DFT results

Formula; Space group; Case; Theory; Remark; Result
PtSnNb2S8; -; sheet; hybrid DFT (HSE06); -; near-Fermi-level density of states (DOS, window half-width ≈ 0.4 eV) 0.231 states/eV per atom
CsNa2BN2; I4/mmm; -; PBEsol+D3(BJ); -; lowest optical phonon frequency at Γ (imaginary shown as negative) 108.0 cm-1
PbxSr1−xSe (x = 0.489); Fm-3m, #225; random alloy; r2SCAN+rVV10; -; formation energy from the elements -1.54 eV atom⁻¹
FeIr5; P2/m; -; DFT (r2SCAN); -; "average Fe Bader charge 0.82 e; average Ir Bader charge -0.16 e"
SnTa3Se6; P6_3/mcm, #193; -; DFT (r2SCAN); -; N(EF) 0.30 per eV per atom
La3LuSe4F4; Imm2; -; DFT (PBEsol); -; "⟨ε∞⟩ 5.084; polarization-averaged long-wavelength refractive index 2.255"
Sr2BiSnS5; Cmc2_1, #36; -; r2SCAN+rVV10; -; "Bi 6s electron count per atom (filled states) 2.0; normalized first moment of the occupied Bi 6s projected density of states about EF -11.63 eV; Bi 6p electron count per atom (filled states) 2.2; Sn 5s electron count per atom (filled states) 1.4; normalized first moment of the occupied Sn 5s projected density of states about EF -8.17 eV; Sn 5p electron count per atom (filled states) 2.0"
Ta3S2; Aem2, #39; -; DFT (r2SCAN); -; "single-axis rms displacement u_rms (Ta, 0 K) 0.027 Å; single-axis rms displacement u_rms (S, 0 K) 0.044 Å"
Pd5Ni4; Immm; spins alternating (100) planes; DFT (r2SCAN); -; V/N 13.3 Å3/atom
Ho2O3(110)/Gd2O3(110) heterojunction; -; -; r2SCAN+rVV10 with HSE06 band edges; 4f levels left out; "valence band offset of Ho2O3 with respect to Gd2O3 -0.07 eV; conduction band offset of Ho2O3 with respect to Gd2O3 0.07 eV"
Cu3PSe4; I-42m; -; DFT (r2SCAN); -; "shear modulus G 30.2 GPa; elastic modulus (E) 79.6 GPa; lateral contraction ratio ν 0.32; theoretical density 5.46 g/cc; K 72.3 GPa; universal anisotropic index 0.84"
InGeNbO6; P4_2nm, #102; -; DFT (r2SCAN); -; "energy above the convex hull 67 meV per atom; cohesive energy (E_coh) 5.52 eV atom⁻¹; theoretical density 6.18 g/cc"
Fe2CrCSn; P4/mmm, #123; +1% biaxial strain in the (001) plane; DFT (PBEsol); -; V/N 11.6 Å3/atom
Y2TeS; R-3m, #166; -; r2SCAN+rVV10+SOC; -; calculated band-gap energy 0.00 eV
PdAl4Si; R-3m; -; DFT (r2SCAN); -; formation energy from the elements -0.31 eV atom⁻¹
NaAgMn2Br6; R3, #146; -; r2SCAN+U+rVV10; -; V/N 26.2 Å3/atom
MgCo2F6; R3, #146; -; hybrid DFT (HSE06); -; largest absolute integrated magnetization in any Co atomic sphere 2.66 Bohr magnetons
β-trisilicon tetranitride; -; Si-on-N antisite complexed with the O interstitial (Si_N–O_i); hybrid DFT (HSE06); "Si_N–O_i(+3) can rearrange into a lower defect; the host may rearrange around Si_N–O_i(+3); Si_N–O_i can rearrange into a lower defect; shallow levels aren't counted"; max. stable charge state 3 e
Li2ScNpO6; R3, #146; -; DFT (r2SCAN); -; "zz component of the Sc electric-field-gradient tensor in its principal axis system -0.194 ×10²¹ V/m²; EFG asymmetry (Sc) 0.00; Sc NQCC (absolute value) 1.03 MHz; highest nuclear quadrupole resonance frequency of scandium 0.221 MHz; zz component of the Np electric-field-gradient tensor in its principal axis system -0.93 ×10²¹ V/m²; EFG asymmetry (Np) 0.00"
Mg5Pd6As; Cmmm, #65; -; DFT (r2SCAN); -; formation energy from the elements -0.65 eV atom⁻¹
Ag5Zn2Ga5; C2/m, #12; -; DFT (r2SCAN); -; "elastic constant C11 102 GPa; elastic constant C12 71.5 GPa; elastic constant C13 50.7 GPa; elastic constant C22 122 GPa; elastic constant C23 70.2 GPa; elastic constant C33 117 GPa"
MgVIr2; P4/mmm, #123; -; DFT (r2SCAN); -; "plasma frequency ωp 6.03 eV; root-mean-square Fermi velocity 5.83 ×10⁵ m/s; ρ0λ product 8.73 ×10⁻¹⁶ Ω m²; minimum plasma frequency 5.31 eV; maximum plasma frequency 7.25 eV; ρλ along the most favorable axis 6.16 ×10⁻¹⁶ Ω m²"
LiMnP2S6; C2/c, #15; -; r2SCAN+rVV10 shifted to the HSE06 gap; -; "n(0) 2.52; high-frequency dielectric constant ε∞ 6.33; 589 nm refractive index 2.93; optical anisotropy Δn in the long-wavelength limit 0.396; optical birefringence at 589 nm 1.011; direct optical absorption onset E_onset at 1 μm⁻¹ 1.23 eV"
ScTiNi2Sn2; P-4m2, #115; spin-orbit: if heavy; the bands' velocities (r2SCAN, with PBEsol's spin-orbit correction); -; Drude plasma energy at the r2SCAN level, with any correction for the spin-orbit interaction 2.60 eV